Computed values

iron orthosilicate spinel / PET-OMat-S (machine-learned potential) / volume of the unit cell 576.8 Å³ / number of atoms in the cell 56 / volume per atom 10.30 Å³
Zr₆MoCu (Pmmm) / MACE-MPA-0 (machine-learned potential) / cell volume V 165.4 Å³ / number of atoms in the cell 8 / volume per atom 20.67 Å³
PtNiAl₂ (Pmn2₁) / SevenNet-0 (machine-learned potential) / unit-cell volume (Z = 2) 112.0 Å³ / volume per atom 14.00 Å³
sodium antimonide (Pmm2) / LDA / volume of the unit cell 107.5 Å³ / number of formula units Z 1
CdMgS2 (R3m) / vdW-DF-C09 / volume of the conventional unit cell (hexagonal axes) 577.0 Å³ / number of formula units Z 6
Hg₂SSe (P3m1) / r2SCAN / unit cell volume (4 atoms) 111.7 Å³
hexagonal close-packed palladium / MEAM (force field) / cell volume (2 atoms) 29.46 Å³
Si₃Ge (P4̄m2) / PBE / unit cell volume 84.79 Å³ / number of formula units Z 1
K₂SbO₂(PO₄) (Pnma) / r2SCAN / unit cell volume (Z = 4) 614.0 Å³
Rb₃AuSn₄ (Pmmn) / r2SCAN / cell volume V (16 atoms) 636.2 Å³
L1₂-ordered Pd₃Ag / SevenNet-0 (machine-learned potential) / volume of the conventional unit cell (4 atoms) 64.35 Å³
Ni5GaAs2 (Immm) / r2SCAN / volume of the unit cell 201.8 Å³ / number of formula units Z 2 / volume per atom 12.61 Å³
Al₄N₃Sb (Pm) / PET-OMat-S (machine-learned potential) / volume of the conventional unit cell 122.9 Å³ / number of formula units Z 1
TaCrRu₂N₄ (P3m1) / SevenNet-l3i5 (machine-learned potential) / conventional cell volume 82.11 Å³ / number of atoms in the cell 8
BiAlO₃ (Amm2) / r2SCAN / volume of the unit cell 111.9 Å³ / number of atoms in the cell 10
Hf4TiGa3 (I4/mcm) / PBE / cell volume V (Z = 4) 603.5 Å³
Cs3SrInPb3 (Cmc21) / r2SCAN / volume of the unit cell (32 atoms) 1539 Å³
Bi₄SnTe₄ (P3̄m1) / HSE06 / unit cell volume (Z = 1) 312.6 Å³
NaZr6Co2Ni2As7 (P-6m2) / r2SCAN / volume of the unit cell 333.5 Å³ / number of atoms in the cell 18
Y3RuIn3Sn2 (P-62m) / r2SCAN / unit cell volume 218.5 Å³ / number of formula units Z 1
K₃SbO₄ (I4̄2m) / r2SCAN / unit cell volume 323.4 Å³ / number of atoms in the cell 16
potassium tellurite (P3̄) / r2SCAN / unit cell volume (Z = 2) 241.4 Å³
Ta₂BeP (P2₁/m) / r2SCAN / unit cell volume 106.9 Å³ / number of formula units Z 2
TiTaCo₂Si₂ (Pmn2₁) / MACE-MPA-0 (machine-learned potential) / volume of the conventional unit cell 158.7 Å³ / number of atoms in the cell 12
ScBi2SbTe6 (Pm) / r2SCAN+D3(BJ) / cell volume (10 atoms) 333.7 Å³
AgGa₃Al (P6₃mc) / PBEsol / unit cell volume 168.2 Å³ / number of formula units Z 2 / volume per atom 16.82 Å³
NiCoF₂Cl₂ (Cmmm) / PBE / unit cell volume (Z = 2) 183.0 Å³
BiSc2AlTe5 (Pm) / r2SCAN+rVV10 / cell volume (Z = 6) 1698 Å³ / volume per atom 31.45 Å³
Ca₅Au₄Ge (P4/mmm) / r2SCAN / unit-cell volume (10 atoms) 235.1 Å³
Sc₂CoNiZn₂ (C2/m) / PET-OMat-S (machine-learned potential) / conventional cell volume (12 atoms) 181.3 Å³
BaSrSnBiO₆ (F4̄3m) / MACE-MPA-0 (machine-learned potential) / cell volume (Z = 4) 627.8 Å³
InAlS₃ (R32) / PBEsol / volume of the conventional unit cell (hexagonal axes, 30 atoms) 583.6 Å³